{"compound": "orthorhombic Ge3Se2S", "space_group": "Amm2, #38", "method": "vdW-DF-C09", "D(E) averaged from about 0.2 eV below to about 0.2 eV above EF [states/eV per atom]": 0.076}
{"compound": "tetragonal Sn2IrRhCa", "space_group": "P4/nmm, #129", "system": "(100) facet, 6.6 Å thick film", "method": "PBEsol", "D(E) averaged from about 0.2 eV below to about 0.2 eV above EF [states/eV per atom]": 0.480}
{"compound": "TaVN", "space_group": "P3m1", "system": "(11-20) surface, 4.5 Å film", "method": "r2SCAN", "D(E) averaged from about 0.2 eV below to about 0.2 eV above EF [states/eV per atom]": 0.559}
{"compound": "tetragonal SnCd4S5", "space_group": "I4/mmm, #139", "system": "at 2 GPa", "method": "MS0", "D(E) averaged from about 0.2 eV below to about 0.2 eV above EF [states/eV per atom]": 0.086}
{"compound": "monoclinic Bi2Ni", "space_group": "C2/m, #12", "system": "at 1.5 GPa", "method": "WC", "D(E) averaged from about 0.2 eV below to about 0.2 eV above EF [states/eV per atom]": 0.449}
{"compound": "cubic WV", "space_group": "Fd-3m, #227", "system": "(111) facet, 14.1 Å thick film", "method": "r2SCAN", "D(E) averaged from about 0.2 eV below to about 0.2 eV above EF [states/eV per atom]": 0.873}
{"compound": "TaNiGe2", "space_group": "P4/mmm", "method": "HISS", "D(E) averaged from about 0.2 eV below to about 0.2 eV above EF [states/eV per atom]": 0.599, "Fermi-surface average of vF [10⁵ m/s]": 3.987}
{"compound": "Cu3CaTe4", "space_group": "P-43m", "method": "MVS", "D(E) averaged from about 0.2 eV below to about 0.2 eV above EF [states/eV per atom]": 0.810}
{"compound": "orthorhombic Al2GaAuLa", "space_group": "Imm2, #44", "system": "(100) facet, 6.5 Å thick film", "method": "HSE03", "remark": "doubtful", "D(E) averaged from about 0.2 eV below to about 0.2 eV above EF [states/eV per atom]": 0.408}
{"compound": "tetragonal Pt5Cr", "space_group": "P4/mmm, #123", "system": "-1% (001) biaxial strain", "method": "r2SCAN", "D(E) averaged from about 0.2 eV below to about 0.2 eV above EF [states/eV per atom]": 1.087, "spin polarization P close to the Fermi level [%]": 39.70, "maximum site-projected spin moment [Bohr magnetons]": 2.888}
{"compound": "orthorhombic NbTi2Si6", "space_group": "C222, #21", "system": "(001) facet, 6.6 Å thick film", "method": "rev-vdW-DF2", "D(E) averaged from about 0.2 eV below to about 0.2 eV above EF [states/eV per atom]": 0.982}
{"compound": "HfMn2As2", "space_group": "I4/mmm", "system": "+1% biaxial strain in the (110) plane", "method": "HSE06", "remark": "doubtful: the run may have ended in a false, metastable or unconverged electronic or spin state", "D(E) averaged from about 0.2 eV below to about 0.2 eV above EF [states/eV per atom]": 0.443, "strain energy Es [meV/atom]": 1.402, "mean in-plane normal stress in the tension-positive convention [GPa]": 0.563}
{"compound": "C15 W2Hf", "space_group": "Fd-3m, #227", "method": "HISS", "D(E) averaged from about 0.2 eV below to about 0.2 eV above EF [states/eV per atom]": 0.242}
{"compound": "rhombohedral CrB2", "space_group": "R-3m, #166", "system": "(11-20) facet, 8.7 Å thick film", "method": "r2SCAN", "D(E) averaged from about 0.2 eV below to about 0.2 eV above EF [states/eV per atom]": 0.286, "spin polarization P close to the Fermi level [%]": 25.31, "maximum site-projected spin moment [Bohr magnetons]": 1.775}
{"compound": "tetragonal PbFeCa2O6", "space_group": "I4/m, #87", "system": "at the lattice parameters of Sr2FePbO6", "method": "vdW-DF-cx", "D(E) averaged from about 0.2 eV below to about 0.2 eV above EF [states/eV per atom]": 0.305, "spin polarization P close to the Fermi level [%]": -35.36, "maximum site-projected spin moment [Bohr magnetons]": 2.409}
{"compound": "trigonal Ga2Mn2Si", "space_group": "P-3m1, #164", "system": "(0001) facet, 10.0 Å thick film", "method": "r²SCAN+SOC", "D(E) averaged from about 0.2 eV below to about 0.2 eV above EF [states/eV per atom]": 0.542, "maximum site-projected spin moment [Bohr magnetons]": 3.408, "max. abs. orbital moment on a single atom [Bohr magnetons]": 0.027}
{"compound": "Nb2GaAl3", "space_group": "R-3m", "system": "at 6 GPa", "method": "PBEsol", "D(E) averaged from about 0.2 eV below to about 0.2 eV above EF [states/eV per atom]": 0.545}
{"compound": "Hf2Au3", "space_group": "P4/nmm", "system": "on the lattice of Ti2Au3", "method": "PBEsol", "D(E) averaged from about 0.2 eV below to about 0.2 eV above EF [states/eV per atom]": 0.361}
{"compound": "orthorhombic Si3C", "space_group": "Imm2, #44", "system": "-4.5% (001) biaxial strain", "method": "TPSS", "D(E) averaged from about 0.2 eV below to about 0.2 eV above EF [states/eV per atom]": 0.213}
{"compound": "orthorhombic Pt2Mo", "space_group": "Immm, #71", "system": "-1% (010) biaxial strain", "method": "HSE06", "D(E) averaged from about 0.2 eV below to about 0.2 eV above EF [states/eV per atom]": 0.479, "Fermi-surface average of vF [10⁵ m/s]": 6.653, "strain energy Es [meV/atom]": 4.087, "mean in-plane normal stress in the tension-positive convention [GPa]": -4.664}
{"compound": "NiO", "space_group": "I4/m", "method": "rev-vdW-DF2", "D(E) averaged from about 0.2 eV below to about 0.2 eV above EF [states/eV per atom]": 0.815}
{"compound": "cubic CoMoNbTi", "space_group": "F-43m, #216", "method": "HSE06", "D(E) averaged from about 0.2 eV below to about 0.2 eV above EF [states/eV per atom]": 0.419, "spin polarization P close to the Fermi level [%]": 1.24, "shear modulus (VRH average) [GPa]": 89.18, "Hill Young's modulus EH [GPa]": 229.4, "C11 [GPa]": 315.0, "C12 [GPa]": 110.3}
{"compound": "tetragonal ordered ZrAl0.5In0.5", "space_group": "I4/mmm, #139", "method": "LDA", "D(E) averaged from about 0.2 eV below to about 0.2 eV above EF [states/eV per atom]": 0.683, "Fermi-surface average of vF [10⁵ m/s]": 4.349}
{"compound": "tetragonal MoTaN", "space_group": "P4/nmm, #129", "system": "+1% axial strain in the [001] direction", "method": "vdW-DF3-opt2", "D(E) averaged from about 0.2 eV below to about 0.2 eV above EF [states/eV per atom]": 0.266}
{"compound": "monoclinic Si7C", "space_group": "Pm, #6", "method": "rSCAN", "D(E) averaged from about 0.2 eV below to about 0.2 eV above EF [states/eV per atom]": 0.051}
{"compound": "monoclinic In2AlSe2P2", "space_group": "C2/m, #12", "method": "AM05", "D(E) averaged from about 0.2 eV below to about 0.2 eV above EF [states/eV per atom]": 0.419}
{"compound": "cubic PtMoHf2", "space_group": "Fm-3m, #225", "method": "r²SCAN+D3(BJ)", "D(E) averaged from about 0.2 eV below to about 0.2 eV above EF [states/eV per atom]": 0.319, "Fermi-surface average of vF [10⁵ m/s]": 4.334}
{"compound": "hexagonal CoRuW", "space_group": "P63/mmc, #194", "method": "PBEsol", "D(E) averaged from about 0.2 eV below to about 0.2 eV above EF [states/eV per atom]": 0.585}
{"compound": "hexagonal GaPtHf", "space_group": "P63/mmc, #194", "method": "HSE06", "D(E) averaged from about 0.2 eV below to about 0.2 eV above EF [states/eV per atom]": 0.495}
{"compound": "tetragonal Ni8Pt", "space_group": "I4/mmm, #139", "method": "r2SCAN", "D(E) averaged from about 0.2 eV below to about 0.2 eV above EF [states/eV per atom]": 1.275, "spin polarization P close to the Fermi level [%]": -77.65, "maximum site-projected spin moment [Bohr magnetons]": 0.801}
{"compound": "tetragonal Nb2Ti2C3", "space_group": "I4/mmm, #139", "method": "LAK", "D(E) averaged from about 0.2 eV below to about 0.2 eV above EF [states/eV per atom]": 0.549}
{"compound": "Pd7In", "space_group": "I4/mmm", "system": "+3% uniaxial strain along [100]", "method": "vdW-DF-C09", "D(E) averaged from about 0.2 eV below to about 0.2 eV above EF [states/eV per atom]": 1.267}